Simulation summary

Q: What does DFT-r2SCAN give for RaAg₂GeS₄ (#121)?
A: The magnitude of e²qQ/h at the Ge site is 2.78 MHz, the max. NQR freq. (Ge) is 0.463 MHz, the electric field gradient Vzz at S is 12.7 ×10²¹ V/m², the S-site field-gradient asymmetry parameter is 0.75, the magnitude of e²qQ/h at the S site is 21.3 MHz and the max. NQR freq. (S) is 11.6 MHz.

Q: What does DFT-r2SCAN give for NbRh₅Ge (niobium rhodium germanide) (#123)?
A: The magnitude of e²qQ/h at the Ge site is 11.4 MHz and the max. NQR freq. (Ge) is 1.89 MHz.

Task: estimate the DFT-r2SCAN result for ZrTiCuZn intermetallic (#28).
Answer: magnitude of e²qQ/h at the Ti site 8.17 MHz, max. NQR freq. (Ti) 1.75 MHz, electric field gradient Vzz at Cu 0.81 ×10²¹ V/m², Cu-site field-gradient asymmetry parameter 0.39, magnitude of e²qQ/h at the Cu site 4.31 MHz and max. NQR freq. (Cu) 2.21 MHz

Task: estimate the DFT-r2SCAN result for Sc4NiGa (C2/c).
Answer: magnitude of e²qQ/h at the Ga site 30.9 MHz and max. NQR freq. (Ga) 16.0 MHz

Q: What does DFT-r2SCAN give for Sr2NiCuGe4 (Amm2)?
A: The magnitude of e²qQ/h at the Cu site is 11.4 MHz and the max. NQR freq. (Cu) is 5.68 MHz.

Task: estimate the DFT-r2SCAN result for TiMnCu4In2 (P4/mmm).
Answer: magnitude of e²qQ/h at the Mn site 2.81 MHz, max. NQR freq. (Mn) 0.844 MHz, electric field gradient Vzz at Cu 0.18 ×10²¹ V/m², Cu-site field-gradient asymmetry parameter 0.79, magnitude of e²qQ/h at the Cu site 0.979 MHz and max. NQR freq. (Cu) 0.538 MHz

Q: What does DFT-r2SCAN give for LaCoH6 (R-3m)?
A: The magnitude of e²qQ/h at the Co site is 22.4 MHz, the max. NQR freq. (Co) is 4.81 MHz, the electric field gradient Vzz at H is 1.07 ×10²¹ V/m², the H-site field-gradient asymmetry parameter is 0.35, the magnitude of e²qQ/h at the H site is 0.074 MHz and the max. NQR freq. (H) is 0.062 MHz.

Task: estimate the r2SCAN+U result for La₃Al₂VO₉ (lanthanum aluminum vanadium oxide) (#12).
Answer: magnitude of e²qQ/h at the V site 9.84 MHz and max. NQR freq. (V) 2.11 MHz